BaLaPd2As2 [P-3m1] by r2SCAN => enthalpy of formation -1.26 eV/atom
IrNbSi [Pnma] by r2SCAN => enthalpy of formation -0.93 eV/atom
Ga$_{2}$MnV [P4/mmm] by r2SCAN => enthalpy of formation -0.25 eV/atom
NbGa$_{2}$LiO$_{6}$ [C2/c] by r2SCAN => enthalpy of formation -2.40 eV/atom
PbSb2O6-type SrSb$_{2}$O$_{6}$ by r2SCAN+rVV10 => enthalpy of formation -2.14 eV/atom
Al$_{4}$PtRh$_{3}$ [Pmmm] by SevenNet-0 (machine-learned potential) (remark: doubtful: it relaxed to a cell whose proportions differ from the given one's by over 8%) => enthalpy of formation -1.09 eV/atom
zircon-type ScPO$_{4}$ [I4$_{1}$/amd] by HSE06+D3 => enthalpy of formation -3.13 eV/atom
PtRhLa$_{2}$P$_{2}$ [P-6m2] by r2SCAN => enthalpy of formation -1.47 eV/atom
Cu$_{2}$CaSr$_{3}$Sb$_{2}$ [P-4m2] by WC (remark: doubtful: it includes the strain energy of another functional's geometry) => enthalpy of formation -0.54 eV/atom
CoCrO4·H2O [C2/c] by r2SCAN+U => enthalpy of formation -1.43 eV/atom
Ag$_{2}$PoI$_{4}$ [I4/m] by r2SCAN+rVV10 => enthalpy of formation -0.23 eV/atom
RhRb$_{4}$TeCl$_{12}$ [P4/mmm] by r2SCAN+rVV10 => enthalpy of formation -1.55 eV/atom